formula	symmetry	functional	remark	result
triclinic Ag2CrF8	No. 2	DFT (r2SCAN)	-	unit-cell volume 157.1 Å³; number of formula units Z 1
monoclinic HfTi2O6	No. 14	hybrid DFT (HSE06)	-	unit cell volume 410.8 Å³; number of formula units Z 4; volume per atom 11.41 Å³
monoclinic TaTi2W4Cr	No. 12	DFT (PBEsol)	-	volume of the conventional unit cell (Z = 2) 245.3 Å³; volume per atom 15.33 Å³
rhombohedral MnZnSe2	No. 166	DFT-LDA	not the ground state	cell volume (hexagonal axes, 12 atoms) 217.8 Å³
In2GaAlAs4	R3m	hybrid DFT (HSE06)	-	volume of the conventional unit cell (hexagonal axes) 615.4 Å³; number of formula units Z 3
YSe2	P4/nmm	hybrid DFT (HSE06)	-	cell volume 135.8 Å³; number of atoms in the cell 6; volume per atom 22.64 Å³
cubic Sc3MgAg4	No. 229	DFT (r2SCAN)	-	unit cell volume (16 atoms) 312.2 Å³
monoclinic K2FeGe3Se8	No. 4	r2SCAN+D3	D3 may have made this false	unit cell volume 1583 Å³; number of formula units Z 4
monoclinic Mg5NbO6	No. 12	SevenNet-0 (machine-learned potential)	-	conventional cell volume (24 atoms) 244.5 Å³
hexagonal ordered Mg0.3Zn0.7	No. 194	DFT (r2SCAN)	-	cell volume 327.4 Å³; number of atoms in the cell 20
Y4AsPSe3	P-6m2	DFT (PBEsol)	-	conventional cell volume 238.1 Å³; number of formula units Z 1; volume per atom 26.45 Å³
Co3Ag2Cu3	P3m1	DFT (r2SCAN)	-	unit-cell volume (8 atoms) 102.7 Å³
cubic PbCr2O4	No. 227	DFT (PBE)	-	unit cell volume 721.3 Å³; number of formula units Z 8
tetragonal EuIr4Si3	No. 123	DFT (PBE)	-	cell volume (Z = 1) 131.0 Å³
monoclinic Ga6Se2Te7	No. 12	rev-vdW-DF2	-	volume of the unit cell (Z = 2) 769.3 Å³; volume per atom 25.64 Å³
hexagonal VPt2Ga	No. 194	DFT (PBEsol)	-	unit cell volume 122.5 Å³; number of atoms in the cell 8
orthorhombic Na2Ge4O9	No. 29	DFT (r2SCAN)	-	unit cell volume (Z = 4) 733.7 Å³
Nb8Mn	I4/mmm	GFN1-xTB (tight binding)	-	conventional cell volume 325.0 Å³; number of formula units Z 2
monoclinic ordered PbSi0.5Ge1.5	No. 8	DFT (PBE)	-	conventional cell volume 348.2 Å³; number of atoms in the cell 12; volume per atom 29.02 Å³
rhombohedral In2Ga2Al3As7	No. 160	r2SCAN+D3(BJ)	-	unit-cell volume (hexagonal axes) 1009 Å³; number of formula units Z 3
InYAl2N4	Pmm2	DFT (PBE)	-	unit-cell volume (8 atoms) 104.1 Å³; volume per atom 13.01 Å³
NbSiC2	P3m1	DFT (PBEsol)	-	volume of the conventional unit cell 97.04 Å³; number of atoms in the cell 8
orthorhombic CuMnVO4	No. 63	hybrid DFT (HSE06)	-	unit-cell volume 327.3 Å³; number of formula units Z 4
Pb3Mn2Si4O14	P321	PBE+U	-	volume of the conventional unit cell (Z = 1) 302.2 Å³